Computed values

Within DFT (r2SCAN), orthorhombic Sc₃HfPt₄ (Pmmm) is found to have a reflectance at 450 nm of 13 %, a reflectance at 550 nm of 52 %, a reflectance at 633 nm of 62 % and a reflectance at 650 nm of 63 %.
Within r2SCAN+U, monoclinic Mg₂V₄O₉ (C2/c) is found to have a net magnetization of 0.40 μB per atom.
Within DFT (r2SCAN), orthorhombic La₂Ni (Cmcm) is found to have a distance to the convex hull of 29 meV atom⁻¹, a cohesive energy per atom of 4.35 eV/atom and a mass density of 6.61 g/cm³.
orthorhombic CaCu (Cmcm) was studied in DFT (r2SCAN), where its EFG V_zz (Ca) equals -0.95 ×10²¹ V/m², its Ca quadrupolar asymmetry parameter η_Q equals 0.41, its size of the Ca NMR quadrupolar coupling C_Q equals 0.941 MHz, its highest ν_NQR(Ca) equals 0.198 MHz, its EFG V_zz (Cu) equals -3.03 ×10²¹ V/m² and its Cu quadrupolar asymmetry parameter η_Q equals 0.88.
K3Y3ZrTe8 (R-3m) was studied in r2SCAN+rVV10, where its ⟨q_Bader⟩(K) equals 0.80 e, its ⟨q_Bader⟩(Y) equals 1.87 e, its ⟨q_Bader⟩(Zr) equals 1.88 e and its ⟨q_Bader⟩(Te) equals -1.24 e.
amorphous Ge3N4 on Ge(001) was studied in r2SCAN with HSE06 band edges (remark: doubtful; this method missed its lab check), where its valence band offset (hole barrier) equals 1.73 eV.
RbCs2Bi (Fm-3m) was studied in DFT-PBEsol, where its cell volume per atom equals 48.3 Å³ per atom.
Within HISS, a (112̄0)-oriented surface of rhombohedral ordered Mg₀.₄Cd₀.₆S₀.₂Se₀.₈ (R3m) (8.4 Å thick film) is found to have a surface electron affinity (EA) of 3.68 eV.
AlN(0001) contacted by AuPb₂ was studied in DFT (r2SCAN), where its specific interface energy γ_i equals 2.03 J/m^2.
Cs6InAs3 (P21/m) was studied in r2SCAN+rVV10, where its K_0 equals 18 GPa.
Within DFT (r2SCAN), VSe (P63/mmc) is found to have a maximum phonon wavenumber of 275 cm-1, a mean vibrational frequency of 178 cm-1, a Debye temperature θ_D from the average phonon frequency of 341 K, a maximum phonon gap of 0 cm-1, a zero-point energy (ZPE) of 33.0 meV atom⁻¹ and a heat capacity per unit mass at constant volume and 298 K of 0.360 kJ/(kg K).
tetragonal Fr₅AgPoO₂ (P4/mmm) was studied in r2SCAN+rVV10, where its mean Bader basin volume V_Bader of Fr equals 43.4 Å³, its mean Bader basin volume V_Bader of Ag equals 32.6 Å³, its mean Bader basin volume V_Bader of Po equals 64.8 Å³ and its mean Bader basin volume V_Bader of O equals 16.9 Å³.
A N vacancy defect (Vac_N) in triclinic C₃H₁₂NNaO₈P₂ (P1̄) (in equilibrium with the host's decomposition products) was studied in r2SCAN+rVV10 with HSE06 band edges (remark: further charges may be stable), where its ΔE_f(q = -1) with the Fermi energy at the VBM equals 3.56 eV.
Within DFT (r2SCAN), a (100)-oriented surface of orthorhombic K₂VO₂F₃ (Pnma) (top layer 2 O, then K, F, V and KF) is found to have an occupied surface-state level above the bulk VBM of 0.50 eV and an isotropic surface stress f (tensile positive) of 0.1 N/m.
tetragonal Pd₅SnSe₂ (I4/mmm) was studied in r2SCAN+rVV10, where its cell volume per atom equals 18.0 Å³ per atom.
Within DFT (r2SCAN), orthorhombic nickel monoaluminide (NiAl) (Pmmn) is found to have a nickel 3d density of states at the Fermi energy per eV per nickel atom of 0.52 and an aluminum 3p density of states at the Fermi energy per eV per aluminum atom of 0.27.
SrGa4O7 (C2/c) was studied in DFT (r2SCAN), where its 44 component of the elastic stiffness tensor in Voigt notation equals 43.1 GPa, its 55 component of the elastic stiffness tensor in Voigt notation equals 36.8 GPa, its 66 component of the elastic stiffness tensor in Voigt notation equals 21.4 GPa, its 15 component of the elastic stiffness tensor in Voigt notation equals 7.7 GPa, its 25 component of the elastic stiffness tensor in Voigt notation equals 3.8 GPa and its 35 component of the elastic stiffness tensor in Voigt notation equals -4.6 GPa.
Within r2SCAN+U, triclinic Ni₇Fe₂₂O₄₀ (P1̄) is found to have an E_f of -1.59 eV/atom.
Within r2SCAN+rVV10, Rb2Sb4S7 (P-1) is found to have a net magnetization of 0.00 μB per atom.
trigonal Eu₂O₂S (P3̄m1) was studied in hybrid DFT (HSE06), where its highest spin moment of any atom equals 5.970 Bohr magnetons.
Within DFT (r2SCAN), orthorhombic Ca₂Ru₅B₄ (Fmmm) is found to have a cell volume per atom of 13.8 Å³ per atom.
orthorhombic MoRhP (Pnma) was studied in DFT (r2SCAN), where its unscreened plasma energy ħω_pl equals 2.4 eV, its r.m.s. band velocity at the Fermi level equals 0.30 ×10⁶ m/s, its D(E_F) including both spins equals 0.33 per eV per atom, its electron–phonon mass-enhancement parameter λ equals 0.30, its electron–phonon transport coupling constant λ_tr equals 0.30 and its λ_tr-weighted median phonon energy equals 21 meV.
monoclinic Sc₆Te₅S (C2/m) was studied in DFT (r2SCAN), where its mass density equals 5.34 g/cm³, its formation energy with respect to competing phases equals 25 meV atom⁻¹ and its cohesive energy per atom equals 4.66 eV/atom.
Within DFT (r2SCAN), Hf2AlSi2 (Immm) is found to have a 11 component of the elastic stiffness tensor in Voigt notation of 244 GPa, a 12 component of the elastic stiffness tensor in Voigt notation of 119 GPa, a 13 component of the elastic stiffness tensor in Voigt notation of 98.4 GPa, a 22 component of the elastic stiffness tensor in Voigt notation of 201 GPa, a 23 component of the elastic stiffness tensor in Voigt notation of 83.5 GPa and a 33 component of the elastic stiffness tensor in Voigt notation of 299 GPa.
Within r2SCAN+U and HSE06, ZnWF6 (R-3) is found to have an ion-clamped dielectric constant of 2.38, an ε_0 − ε_∞ of 3.95, a n of 1.54, a n_max − n_min of 0.018, a reflectance R (hν < E_g) of 0.045 and an α_el of 7.93 Å³ per formula unit.
amorphous Ta54Y29Zr17 oxide was studied in DFT (r2SCAN) (remark: a learned potential made the glass), where its total dielectric constant (electronic + ionic) equals 20.240.
A (0001)-oriented surface of hexagonal La₃TiSb₅ (P6₃/mcm) (top layer half a plane of TiSb₂, then La₃Sb₃) was studied in r2SCAN+rVV10, where its surface energy per unit area equals 1.05 J/m^2.
tetragonal SrRhPdSb₂ (P4/nmm) was studied in DFT (r2SCAN), where its transverse contraction ratio equals 0.39, its mass density equals 7.86 g/cm³ and its hydrostatic bulk modulus equals 90.5 GPa.
Within r2SCAN+U, triclinic CaCr₂(P₂O₇)₂ (P1) is found to have a band gap pressure coefficient of 42.1 meV/GPa, a calculated slope of E_g versus the natural logarithm of volume of -3.61 eV, a calculated derivative of the smallest direct gap with respect to ln V of -3.59 eV, a logarithmic derivative of the magnetic moment with respect to volume of 0.06 and a hydrostatic bulk modulus of 85.8 GPa.
monoclinic CaMoSbO₆ (C2/c) was studied in r2SCAN+U, where its m_e* equals 2.70 m_0.
Within DFT (r2SCAN), monoclinic Ca₁₃Al₁₄ (C2/m) is found to have a ρλ figure of merit along the worst transport axis of 71.2 ×10⁻¹⁶ Ω m².
Within r2SCAN shifted to the HSE06 gap, garnet-type La₃Sc₂Ga₃O₁₂ is found to have a n(0) of 1.93, an ion-clamped dielectric constant of 3.74, a n at 589 nm of 1.97, a V_d of 43, a direct absorption onset at α = 1 μm⁻¹ of 5.08 eV and a calculated excess of the optical onset over the energy gap of 0.06 eV.